First-principles data

r²SCAN predicts that UNiRuPt [Pmmm] has a plasma frequency ωp of 2.92 eV, a root-mean-square Fermi velocity of 2.45 ×10⁵ m/s, a ρλ of 18.7 ×10⁻¹⁶ Ω m², a smallest intraband plasma frequency of 2.62 eV, a ħω_p (max) of 3.10 eV and a ρ0λ along the best axis of 16.5 ×10⁻¹⁶ Ω m².

r²SCAN gives Gd5In3O [I4/mcm] (remark: without LO-TO splitting) a highest-frequency Γ mode without LO–TO splitting of 385 cm-1.

r²SCAN predicts that Zr3O [P6_3/mcm] has a density of 6.56 g/cm³, a signed distance to the hull of all other phases (positive above) of 79 meV atom⁻¹, an atomization energy per atom of 6.42 eV per atom and a N(EF) of 0.56 per eV per atom.

r²SCAN predicts that Sc2Hf2Ag [I4/mmm] has a Fermi-level DOS including spin-orbit effects of 1.01 per eV per atom.